Computed values

r2SCAN predicts that cubic BaPdSi [P213, #198] has a mean Bader basin volume (Ba) of 27.2 Å³, a mean Bader basin volume (Pd) of 26.1 Å³ and a mean Bader basin volume (Si) of 21.9 Å³.